First-principles data

We ran r²SCAN+rVV10 shifted to the HSE06 gap on Na2HgOBr2 in Cmcm and found that its refractive index at 589 nm for light polarized along a is 1.74, its refractive index along the b axis at 589 nm is 1.82 and its refractive index at 589 nm for light polarized along c is 1.86.

When zinc metavanadate in P-31m is calculated with r²SCAN shifted to the HSE06 gap, the ordinary-ray index of refraction at a wavelength of 589 nm is 3.21 and the refractive index at 589 nm for light polarized along c is 2.85.

When RbNa6BiO6 in R-3m is calculated with r²SCAN shifted to the HSE06 gap, the ordinary-ray index of refraction at a wavelength of 589 nm is 1.87 and the refractive index at 589 nm for light polarized along c is 1.88.

When C6H16Br4CuN2 in P-1 is calculated with r²SCAN+rVV10 shifted to the HSE06 gap, the n(589 nm, E ⊥ ab) is 1.73, the 589 nm refractive index along an indicatrix axis inclined at 32° to a is 1.94 and the refractive index for 589 nm light polarised at an angle of 32° to the b-axis is 1.95.

We ran r²SCAN shifted to the HSE06 gap on Rb2ZnPt2O6 in C2/m and found that its n(589 nm, E ⊥ ab) is 1.99, its refractive index at 589 nm for light polarized along a is 2.31 and its refractive index along the b axis at 589 nm is 2.31.

When RbLuMnS3 in Cmcm is calculated with r²SCAN+rVV10 shifted to the HSE06 gap, the refractive index at 589 nm for light polarized along a is 2.34, the refractive index along the b axis at 589 nm is 2.13 and the refractive index at 589 nm for light polarized along c is 2.38.

We ran r²SCAN+rVV10 shifted to the HSE06 gap on Pb2SnS4 in Cmmm and found that its refractive index at 589 nm for light polarized along a is 3.48, its refractive index along the b axis at 589 nm is 3.26 and its refractive index at 589 nm for light polarized along c is 3.23.

We ran r²SCAN+rVV10 shifted to the HSE06 gap on C5H4BaN2O5 in P-1 and found that its 589 nm refractive index along an indicatrix axis inclined at 10° to a is 1.60, its refractive index for 589 nm light polarised at an angle of 35° to the b-axis is 1.87 and its n at 589 nm along the indicatrix axis 49° from the crystallographic c axis is 1.89.

When C14H8I2N4 in P21/c is calculated with r²SCAN+rVV10 shifted to the HSE06 gap, the 589 nm refractive index along an indicatrix axis inclined at 36° to a is 1.60, the refractive index along the b axis at 589 nm is 2.05 and the n at 589 nm along the indicatrix axis 27° from the crystallographic c axis is 2.06.

When Ba2PmInS5 in Cmc21 is calculated with r²SCAN+rVV10 shifted to the HSE06 gap, the refractive index at 589 nm for light polarized along a is 2.49, the refractive index along the b axis at 589 nm is 2.44 and the refractive index at 589 nm for light polarized along c is 2.46.

We ran r²SCAN+rVV10 shifted to the HSE06 gap on BaLaAgTe3 in P21/m and found that its 589 nm refractive index along an indicatrix axis inclined at 34° to a is 3.03, its n at 589 nm along the indicatrix axis 48° from the crystallographic c axis is 3.10 and its refractive index along the b axis at 589 nm is 3.13.

We ran r²SCAN+rVV10 shifted to the HSE06 gap on CaIn2As2 in P63/mmc and found that its ordinary-ray index of refraction at a wavelength of 589 nm is 3.91 and its refractive index at 589 nm for light polarized along c is 4.09.

We ran r²SCAN+rVV10 shifted to the HSE06 gap on C21H14O2S in P21 and found that its n at 589 nm along the indicatrix axis 19° from the crystallographic c axis is 1.72, its refractive index along the b axis at 589 nm is 1.74 and its 589 nm refractive index along an indicatrix axis inclined at 11° to a is 1.92.

When NH4V3O8 in P21/m is calculated with r²SCAN+rVV10 shifted to the HSE06 gap, the n at 589 nm along the indicatrix axis 7° from the crystallographic c axis is 2.10, the refractive index along the b axis at 589 nm is 2.28 and the 589 nm index of refraction with vibration direction approximately normal to (100) is 2.34.

We ran r²SCAN+U shifted to the HSE06 gap on Rb2WClF6 in P1 and found that its refractive index for 589 nm light polarised at an angle of 36° to the b-axis is 1.54, its 589 nm refractive index along an indicatrix axis inclined at 5° to a is 1.56 and its n at 589 nm along the indicatrix axis 20° from the crystallographic c axis is 1.57.

When Bi2ZnVO6 in Cm is calculated with r²SCAN+U shifted to the HSE06 gap, the 589 nm refractive index along an indicatrix axis inclined at 55° to a is 2.28, the refractive index along the b axis at 589 nm is 2.37 and the n at 589 nm along the indicatrix axis 18° from the crystallographic c axis is 2.38.